{"formula": "SrPbS2", "sg": "R-3m", "xc": "DFT-r2SCAN", "unit cell volume (hexagonal axes) [Å³]": 327.4, "number of formula units Z": 3}
{"formula": "Mg4SeTe3", "sg": "Amm2, orthorhombic", "xc": "DFT-PBEsol", "unit cell volume (16 atoms) [Å³]": 503.2, "volume per atom [Å³]": 31.45}